Sr<sub>7</sub>Ti<sub>2</sub>Ta<sub>4</sub>O<sub>21</sub> [P1, triclinic], nonmagnetic calculation by r²SCAN -> volumetric mass density 6.59 g/cc, E<sub>coh</sub> 6.68 eV/atom
Ag<sub>3</sub>PS<sub>4</sub> (silver tetrathiophosphate) [P-43n, cubic] by r²SCAN -> volumetric mass density 4.83 g/cc
K2PdO2 [Immm] by r²SCAN -> volumetric mass density 4.47 g/cc, signed distance to the hull of all other phases (positive above) -74 meV per atom, E<sub>coh</sub> 3.48 eV/atom; vs lab value: density = 4.436 g/cm³ (X-ray density, X-ray diffraction)
SrCaAl<sub>2</sub>Si<sub>2</sub>N<sub>6</sub> [P1, triclinic] by rev-vdW-DF2 -> volumetric mass density 3.68 g/cc, signed distance to the hull of all other phases (positive above) 9 meV per atom
melt-quenched amorphous Al<sub>0.58</sub>Si<sub>0.42</sub>O<sub>1.16</sub>N<sub>0.366</sub> by a learned potential -> specific mass 2.782 g/cc, number density 82.764 atoms/nm³, mean coordination of the cations 4.182
RhCd<sub>2</sub> [P4/mmm, tetragonal] by r²SCAN -> volumetric mass density 8.763 g/cc, mean NN distance 2.724 angstrom, unit cell dimension a 4.527 angstrom, c-axis lattice parameter 3.031 angstrom, Cd–neighbour distance averaged over the 4 closest atoms 2.724 angstrom
W<sub>2</sub>Cr<sub>3</sub>N<sub>5</sub> [P-6m2, hexagonal] by r²SCAN -> volumetric mass density 10.89 g/cc, mean NN distance 2.083 angstrom, unit cell dimension a 2.791 angstrom, c-axis lattice parameter 13.41 angstrom, mean bond length between the Cr site and its 6 nearest neighbours 2.077 angstrom
ordered Hg<sub>0.5</sub>Cd<sub>0.5</sub>Se [Pna2<sub>1</sub>, orthorhombic] by r2SCAN+rVV10 -> volumetric mass density 6.81 g/cc, signed distance to the hull of all other phases (positive above) 19 meV per atom, E<sub>coh</sub> 2.34 eV/atom
VSi<sub>2</sub>C<sub>3</sub> [Cmc2<sub>1</sub>, orthorhombic], Cmc21 atomic arrangement with 56% mixed pairs by r²SCAN -> volumetric mass density 3.637 g/cc, mean NN distance 1.893 angstrom, unit cell dimension a 3.131 angstrom, lattice constant b 16.63 angstrom, c-axis lattice parameter 5.019 angstrom
Ag2Ga2TeSe3 [C2] by HSE06 -> volumetric mass density 5.636 g/cc, mean NN distance 2.512 angstrom, unit cell dimension a 12.77 angstrom, lattice constant b 6.067 angstrom, c-axis lattice parameter 6.179 angstrom, conventional unit cell angle β 117.6 °
Mn13Ir7 [P4/m] by r²SCAN -> volumetric mass density 12.33 g/cc, signed distance to the hull of all other phases (positive above) -6 meV per atom, E<sub>coh</sub> 5.00 eV/atom, Fermi-level density of states 0.46 per eV per atom
FeScSe<sub>3</sub> [P2<sub>1</sub>/m, monoclinic] by r2SCAN+rVV10 -> volumetric mass density 4.69 g/cc, signed distance to the hull of all other phases (positive above) 65 meV per atom, E<sub>coh</sub> 4.56 eV/atom
melt-quenched amorphous In<sub>14</sub>Ge<sub>22</sub>Te<sub>64</sub> by r2SCAN+rVV10 (remark: a learned potential made the glass) -> gravimetric density 5.595 g/cc, Young's modulus 24.379 GPa, mean coordination number 2.953, avg. bond length 2.773 angstrom, formation energy per atom -0.073 eV/atom
La<sub>3</sub>SiSb [Cmmm, orthorhombic] by r2SCAN+rVV10 -> volumetric mass density 6.12 g/cc, signed distance to the hull of all other phases (positive above) 36 meV per atom, E<sub>coh</sub> 5.04 eV/atom, Fermi-level density of states 0.45 per eV per atom
Bi<sub>2</sub>TeS<sub>2</sub> [Pnma, orthorhombic] by r2SCAN+D4 -> volumetric mass density 7.11 g/cc, signed distance to the hull of all other phases (positive above) 50 meV per atom
Y2Th [R-3m] by r²SCAN -> volumetric mass density 6.97 g/cc, signed distance to the hull of all other phases (positive above) 9 meV per atom, E<sub>coh</sub> 4.72 eV/atom, Fermi-level density of states 1.13 per eV per atom
La5W2O12 [C2/m] by r²SCAN -> volumetric mass density 7.14 g/cc, signed distance to the hull of all other phases (positive above) 19 meV per atom, E<sub>coh</sub> 6.95 eV/atom
HfZrN2 [R-3m] by r²SCAN -> volumetric mass density 10.44 g/cc, signed distance to the hull of all other phases (positive above) 50 meV per atom, E<sub>coh</sub> 7.33 eV/atom, Fermi-level density of states 0.31 per eV per atom